Calculated properties

RPBE+SOC predicts that Zn₂Bi in P6/mmm has a unit cell volume of 70.17 Å³ and a number of atoms in the cell of 3.
r²SCAN predicts that Lu₃AlS₆ in Ia3̄ has a volume of the conventional unit cell (80 atoms) of 1786 Å³.
PET-OMAD-S (machine-learned potential) predicts that BaHfS₃ in C2/m has a unit cell volume of 492.0 Å³ and a number of atoms in the cell of 20.
r²SCAN+rVV10 predicts that BaGaBi₂ in Cccm has a conventional cell volume of 519.8 Å³ and a number of formula units Z of 4.